First-principles data

formula  space group  theory  electrons outside the atoms per formula unit
YScC  C2/m  r2SCAN+rVV10  0.24
AlMgNi2Y8  #44  DFT (r2SCAN)  0.21
MgSc4Y5  #10  DFT (r2SCAN)  0.22
AsBa4Se2  #63  r2SCAN+rVV10  0.13
Hf4N3  #160  DFT (r2SCAN)  0.15
Ca6H2N3  #12  DFT (r2SCAN)  0.52